Simulation summary

With r²SCAN+rVV10, we obtain for a two-layer ZrTiTe4 slab a perpendicular interlayer spring constant per unit area (k⊥) of 57.0 GPa/nm, a shear-mode force constant per unit area of 22.4 GPa/nm and an interlayer gap between outermost atomic planes of 3.17 Å.

With r²SCAN+rVV10, we obtain for bilayer PdTeSe a perpendicular interlayer spring constant per unit area (k⊥) of 143.5 GPa/nm, a shear-mode force constant per unit area of 49.7 GPa/nm and an interlayer gap between outermost atomic planes of 2.385 Å.

With r²SCAN+rVV10, we obtain for a two-layer LaAgP2Se6 slab a perpendicular interlayer spring constant per unit area (k⊥) of 43.3 GPa/nm, a shear-mode force constant per unit area of 19.2 GPa/nm and an interlayer gap between outermost atomic planes of 3.10 Å.

With r²SCAN+rVV10, we obtain for bilayer NbSe2 (group 160) a perpendicular interlayer spring constant per unit area (k⊥) of 74.6 GPa/nm, a shear-mode force constant per unit area of 17.2 GPa/nm and an interlayer gap between outermost atomic planes of 3.112 Å.